First-principles data

Q: What does PBEsol give for La3YO6 (space group Cm)?
A: The cell volume (Z = 2) is 306.0 Å³.

Q: What does MACE-MPA-0 (machine-learned potential) give for alpha-Pt2Si (remark: doubtful)?
A: The cell volume (Z = 2) is 93.68 Å³ and the volume per atom is 15.61 Å³.

Q: What does PET-MAD-S 1.6 (machine-learned potential) give for CuTlTe2 (space group I-42d)?
A: The cell volume (16 atoms) is 501.8 Å³.

Task: estimate the r2SCAN result for orthorhombic ZrTi2V6Mn3 (space group No. 71).
Answer: cell volume 328.1 Å³ and number of formula units Z 2

Q: What does r2SCAN give for triclinic FeNi3Si2P10 (space group No. 2)?
A: The cell volume (16 atoms) is 235.0 Å³.

Q: What does r2SCAN+U give for tetragonal Sr12Fe14O33 (space group No. 82)?
A: The cell volume (Z = 2) is 2067 Å³.

Task: estimate the SCAN result for monoclinic Ca3Sn2PbTe6 (space group No. 12).
Answer: cell volume 784.3 Å³ and number of formula units Z 2

Q: What does r2SCAN give for monoclinic ScGaO2 (space group No. 14)?
A: The cell volume is 427.5 Å³, the number of formula units Z is 8 and the volume per atom is 13.36 Å³.

Task: estimate the PBE result for SrCaTi2O6 (space group P4/mmm).
Answer: cell volume (10 atoms) 119.5 Å³

Task: estimate the r2SCAN result for In2AsSb (space group C2/m).
Answer: cell volume (16 atoms) 409.9 Å³

Task: estimate the BLYP result for rhombohedral In2Se (space group No. 166).
Answer: cell volume (hexagonal axes) 669.0 Å³ and number of atoms in the cell 18

Task: estimate the r2SCAN result for trigonal RbCdIn2P3 (space group No. 156).
Answer: cell volume (Z = 1) 192.1 Å³

Task: estimate the LDA result for cubic KRbLiHgF6 (space group No. 216).
Answer: cell volume 552.2 Å³ and number of formula units Z 4

Task: estimate the r2SCAN result for tetragonal LaZr4N5 (space group No. 87).
Answer: cell volume (Z = 2) 264.0 Å³ and volume per atom 13.20 Å³

Task: estimate the MACE-MPA-0 (machine-learned potential) result for Rb4Al3In3 (space group Imm2).
Answer: cell volume 728.1 Å³, number of formula units Z 2 and volume per atom 36.40 Å³

Q: What does HSE12s give for tetragonal SrCuAlN (space group No. 129)?
A: The cell volume (8 atoms) is 139.3 Å³.

Task: estimate the PET-OMat-S (machine-learned potential) result for tetragonal FeRh3AlGa (space group No. 139).
Answer: cell volume (24 atoms) 328.3 Å³

Q: What does r2SCAN give for orthorhombic ZnCdAt4 (space group No. 17)?
A: The cell volume is 531.8 Å³ and the number of formula units Z is 2.

Q: What does MACE-MPA-0 (machine-learned potential) give for rhombohedral NaAuC2N2 (space group No. 148)?
A: The cell volume (hexagonal axes, 54 atoms) is 998.8 Å³.

Q: What does BLYP give for tetragonal PbVO2H (space group No. 123) (remark: not the ground state)?
A: The cell volume (5 atoms) is 62.47 Å³ and the volume per atom is 12.49 Å³.

Q: What does PBEsol give for tetragonal Fe4Al3Si (space group No. 123)?
A: The cell volume (8 atoms) is 89.08 Å³ and the volume per atom is 11.14 Å³.

Q: What does r2SCAN+rVV10 give for KLiZnO2 (space group I-4m2)?
A: The cell volume (Z = 2) is 129.3 Å³ and the volume per atom is 12.93 Å³.

Q: What does r2SCAN+rVV10 give for hexagonal TaN (space group No. 194)?
A: The cell volume (Z = 2) is 43.00 Å³.

Task: estimate the r2SCAN result for triclinic Cu4Ni3O7 (space group No. 1).
Answer: cell volume 133.3 Å³ and number of formula units Z 1

Q: What does r2SCAN give for rhombohedral CdMnS2 (space group No. 160) (remark: not the ground state)?
A: The cell volume (hexagonal axes, 12 atoms) is 285.6 Å³.

Q: What does MS0 give for half-Heusler TiNiGe?
A: The cell volume (Z = 4) is 175.9 Å³ and the volume per atom is 14.66 Å³.

Task: estimate the r2SCAN result for tetragonal SrAg2Si2 (space group No. 139).
Answer: cell volume (10 atoms) 202.0 Å³

Task: estimate the r2SCAN result for Mn2PdRhTe2 (space group P-4m2).
Answer: cell volume 120.6 Å³ and number of formula units Z 1

Task: estimate the HISS result for orthorhombic YAlO3.
Answer: cell volume 200.7 Å³ and number of formula units Z 4

Q: What does r2SCANh give for monoclinic BaLu2Hf4S12 (space group No. 12)?
A: The cell volume is 990.7 Å³, the number of atoms in the cell is 38 and the volume per atom is 26.07 Å³.

Q: What does r2SCAN give for Tc2FeCo (space group F-43m)?
A: The cell volume is 212.2 Å³, the number of formula units Z is 4 and the volume per atom is 13.26 Å³.

Task: estimate the HSE06 result for tetragonal KBiTi2O6 (space group No. 107).
Answer: cell volume 271.2 Å³ and number of formula units Z 2